Computed values

Crystal & Symmetry & Method & Remark & Magnetic moment per atom [μB/atom] \\
\hline
Sr7W16SbO48 & P1 & r2SCAN+U & the magnetic order is undecided & 0.24 \\